First-principles data

We ran r²SCAN shifted to the HSE06 gap on Co2Ca4BaN4 (P4/ncc, no. 130) and found that its refractive index at 589 nm (across c) is 2.91 and its refractive index at 589 nm (along c) is 2.95. When La3Zn2Sn (P-3m1) is calculated with r²SCAN, the reflectance (450 nm) is 55 %, the reflectance (550 nm) is 56 %, the reflectance (633 nm) is 56 % and the reflectance (650 nm) is 56 %. When MgAg4In (C2/m) is calculated with r²SCAN, the resistivity times mean free path along worst axis is 11.2 ×10⁻¹⁶ Ω m². We ran r²SCAN+rVV10 shifted to the HSE06 gap on RbLaS2 (R-3m) and found that its refractive index at 589 nm (across c) is 2.26 and its refractive index at 589 nm (along c) is 2.13. We ran DD-RSH-CAM on N incorporated on the Si sublattice (N_Si) in orthorhombic Sr2Si (Pnma, no. 62) and found that its transition level above valence band (+1/0) is 0.58 eV and its transition level below conduction band (+1/0) is 0.18 eV. When amorphous Si0.67La0.19Al0.14O0.56N0.85 is calculated with r²SCAN+rVV10 (remark: a learned potential made the glass), the density is 3.82 g/cm³. We ran r²SCAN on Co2Sr2CP2 (C2/m, no. 12) and found that its shear modulus is 50.6 GPa, its Young's modulus is 125 GPa, its Poisson ratio is 0.23, its density is 5.00 g/cm³, its hydrostatic bulk modulus is 77.1 GPa and its universal anisotropy index is 0.63. We ran TASK on Mn2SbN (P-6m2, no. 187) (remark: not the ground state) and found that its density of states within about 0.2 eV of the Fermi level is 0.354 states/eV per atom, its mean Fermi velocity is 6.308 10⁵ m/s, its spin polarisation near the Fermi level is 47.34 % and its largest spin moment on one atom is 4.384 μB. When Sn2Al3AuY3 (P-62m, no. 189) is calculated with r²SCAN, the formation energy is -0.70 eV/atom. When CeLaO2Br2 (P4mm, no. 99) is calculated with HSE, the theoretical least direct gap is 3.54 eV. We ran r²SCAN on ZnZrHf (Fmmm, no. 69) and found that its colour CIELAB (L*) is 81, its colour CIELAB (a*) is 2, its colour CIELAB (b*) is 1 and its colour CIELAB (C*) is 2. When Pt2ZrSc2 (P4/mbm, no. 127) is calculated with r²SCAN, the field gradient Vzz (Sc) is -3.10 ×10²¹ V/m², the field gradient's asymmetry (Sc) is 0.89, the quadrupole coupling size (Sc) is 16.5 MHz, the highest NQR line (Sc) is 3.23 MHz, the field gradient Vzz (Zr) is 8.01 ×10²¹ V/m² and the field gradient's asymmetry (Zr) is 0.00.